Crystal & Symmetry & Theory & Remark & Wiedemann–Franz electronic thermal conductivity at room temperature [W m⁻¹ K⁻¹] & Pugh's ratio B/G & Longitudinal sound velocity [km s⁻¹] & Transverse acoustic velocity [km s⁻¹] & Average sound velocity [km s⁻¹] & Debye temperature (Θ_D) [K] & Glass limit of κ_lat [W m⁻¹ K⁻¹] \\
\hline
SrPt2ZnAl & I-4m2 & r²SCAN & metallic, and in good metals electrons carry most of the heat & 65 & 3.55 & 3.78 & 1.71 & 1.93 & 213 & 0.55 \\
RuNi2Mo & I-4m2 & r²SCAN & metallic, and in good metals electrons carry most of the heat & 32 & 2.53 & 6.32 & 3.21 & 3.60 & 462 & 1.3 \\